Calculated properties

Formula, Space group, Functional, Result
Ga5AlP6, Pm, PET-OMat-S (machine-learned potential), unit cell volume (Z = 1) 250.4 Å³
AgPtCuAl, Pmmm, rev-vdW-DF2, unit cell volume 58.14 Å³; number of atoms in the cell 4
TlIn2AcI6, R3, r2SCAN+rVV10, volume of the unit cell (hexagonal axes) 1424 Å³; number of atoms in the cell 30; volume per atom 47.45 Å³
Mn3CrO4, Cmmm, r2SCAN+U, unit cell volume (Z = 2) 176.2 Å³; volume per atom 11.01 Å³
SnNb2O6, Pnma, r²SCAN, cell volume V 490.7 Å³; number of formula units Z 4; volume per atom 13.63 Å³
CuInAl, F-43m, SCAN, volume of the unit cell (12 atoms) 214.0 Å³
Ti2Cr2CN, Imma, SCAN+rVV10, unit cell volume (Z = 4) 250.7 Å³; volume per atom 10.44 Å³
WIr2Ni, I4/mmm, HSE06, volume of the unit cell (8 atoms) 108.5 Å³